Computed values

When TeSO₄ in Cc is calculated with r²SCAN+rVV10, harmonic, the highest lattice vibrational frequency from the r2SCAN meta-GGA is 1068 cm^-1, the r²SCAN-calculated S_vib at 298 K is 129.0 J/(mol K), the r2SCAN imaginary soft-mode frequency (most negative value, 0 if none) is 0 cm^-1, the tellurium phonon band centre ω_av (r2SCAN) is 172 cm^-1 and the mean force constant of Te (r2SCAN) is 352 N/m.

We ran r²SCAN+rVV10, harmonic on Ag₂GeS₃ in Cmc2₁ and found that its highest lattice vibrational frequency from the r2SCAN meta-GGA is 447 cm^-1, its r²SCAN-calculated S_vib at 298 K is 229.2 J/(mol K), its r2SCAN imaginary soft-mode frequency (most negative value, 0 if none) is 0 cm^-1, its silver phonon band centre ω_av (r2SCAN) is 66 cm^-1 and its mean force constant of Ag (r2SCAN) is 47 N/m. Experimentally, Ag2GeS3 (Cmc21) has a standard entropy of 239.1 J/(mol K) (298 K, EMF).

We ran r²SCAN+rVV10, harmonic on Cu₂HgSnTe₃S in Cm and found that its highest lattice vibrational frequency from the r2SCAN meta-GGA is 302 cm^-1, its r²SCAN-calculated S_vib at 298 K is 343.2 J/(mol K), its r2SCAN imaginary soft-mode frequency (most negative value, 0 if none) is 0 cm^-1, its single-axis r.m.s. atomic displacement √⟨u²⟩ of Te at T = 0 K (r2SCAN meta-GGA) is 0.0404 Å, its tellurium phonon band centre ω_av (r2SCAN) is 114 cm^-1 and its mean force constant of Te (r2SCAN) is 117 N/m.

When Zn₂Sn₂SbAs₃ in C2 is calculated with r²SCAN+rVV10, harmonic, the highest lattice vibrational frequency from the r2SCAN meta-GGA is 238 cm^-1, the r²SCAN-calculated S_vib at 298 K is 298.4 J/(mol K), the r2SCAN imaginary soft-mode frequency (most negative value, 0 if none) is 0 cm^-1, the single-axis r.m.s. atomic displacement √⟨u²⟩ of Sb at T = 0 K (r2SCAN meta-GGA) is 0.0389 Å, the antimony phonon band centre ω_av (r2SCAN) is 129 cm^-1 and the mean force constant of Sb (r2SCAN) is 148 N/m.

We ran r²SCAN+rVV10, harmonic on Pa3Au4Zn2 in C2/m and found that its highest lattice vibrational frequency from the r2SCAN meta-GGA is 204 cm^-1, its r²SCAN-calculated S_vib at 298 K is 396.9 J/(mol K), its r2SCAN imaginary soft-mode frequency (most negative value, 0 if none) is 0 cm^-1, its 1D u_rms(Zn) at 0 K (r2SCAN+rVV10) is 0.0474 Å, its zinc phonon band centre ω_av (r2SCAN) is 148 cm^-1 and its mean force constant of Zn (r2SCAN) is 97 N/m.

We ran r²SCAN+rVV10, harmonic on AuSbAs in P2₁3 and found that its highest lattice vibrational frequency from the r2SCAN meta-GGA is 203 cm^-1, its r²SCAN-calculated S_vib at 298 K is 121.5 J/(mol K), its r2SCAN imaginary soft-mode frequency (most negative value, 0 if none) is 0 cm^-1, its single-axis r.m.s. atomic displacement √⟨u²⟩ of Sb at T = 0 K (r2SCAN meta-GGA) is 0.0374 Å, its antimony phonon band centre ω_av (r2SCAN) is 125 cm^-1 and its mean force constant of Sb (r2SCAN) is 128 N/m.

When ScHf3Zr2CuTe2 in P3121 is calculated with r²SCAN+rVV10, harmonic, the highest lattice vibrational frequency from the r2SCAN meta-GGA is 255 cm^-1, the r²SCAN-calculated S_vib at 298 K is 322.2 J/(mol K), the r2SCAN imaginary soft-mode frequency (most negative value, 0 if none) is 0 cm^-1, the single-axis r.m.s. atomic displacement √⟨u²⟩ of Te at T = 0 K (r2SCAN meta-GGA) is 0.0325 Å, the tellurium phonon band centre ω_av (r2SCAN) is 141 cm^-1 and the mean force constant of Te (r2SCAN) is 164 N/m.

We ran r²SCAN+rVV10, harmonic on Ag₃AsSe₄ in Pmn2₁ and found that its highest lattice vibrational frequency from the r2SCAN meta-GGA is 283 cm^-1, its r²SCAN-calculated S_vib at 298 K is 358.4 J/(mol K), its r2SCAN imaginary soft-mode frequency (most negative value, 0 if none) is 0 cm^-1, its silver phonon band centre ω_av (r2SCAN) is 75 cm^-1 and its mean force constant of Ag from dispersion-corrected r2SCAN is 51 N/m.

When Ag₄HgGe₂S₇ in Cc is calculated with r²SCAN+rVV10, harmonic, the highest lattice vibrational frequency from the r2SCAN meta-GGA is 428 cm^-1, the r²SCAN-calculated S_vib at 298 K is 536 J/(mol K), the r2SCAN imaginary soft-mode frequency (most negative value, 0 if none) is 0 cm^-1, the single-axis r.m.s. atomic displacement √⟨u²⟩ of Ag at T = 0 K (r2SCAN meta-GGA) is 0.0578 Å, the silver phonon band centre ω_av (r2SCAN) is 70 cm^-1 and the mean force constant of Ag (r2SCAN) is 50 N/m.